1. rhombohedral GaScO₃ [R3̄, #148]: DFT (PBEsol) volume of the unit cell (hexagonal axes, 30 atoms) 317.9 Å³, volume per atom 10.60 Å³
2. monoclinic SrSc₂SiO₆ [C2, #5]: r2SCAN meta-GGA volume of the unit cell (40 atoms) 526.8 Å³, volume per atom 13.17 Å³
3. monoclinic SnNSe [P2₁/c, #14]: r²SCAN+rVV10 cell volume V 333.0 Å³, number of formula units Z 4
4. Sc2InAl3Mg3O12 [Cm]: r2SCAN meta-GGA conventional cell volume (Z = 2) 457.8 Å³
5. SbSeCl [Cm]: PET-OMAD-S+D3(BJ) (machine-learned potential) cell volume V (Z = 8) 621.8 Å³
6. orthorhombic Zr₆Ta₃Ir₂Rh [Cmmm, #65]: BEEF-vdW volume of the unit cell 462.0 Å³, number of atoms in the cell 24, volume per atom 19.25 Å³
7. rhombohedral LiFeO₃ [R3̄, #148]: BEEF-vdW cell volume (hexagonal axes, 30 atoms) 289.7 Å³, volume per atom 9.657 Å³
8. LuOF [R-3m]: HSE06 hybrid DFT conventional cell volume (hexagonal axes, Z = 6) 225.5 Å³